Calculated properties

Calculations on Be2Zn3CdSe2Te4 (C2) (+2% uniaxial strain along [100]) with DFT-HSE06 yield a longest Be–neighbour distance in the first coordination sphere of 2.476 Å and a strain averaged over the two transverse directions of -0.658 %.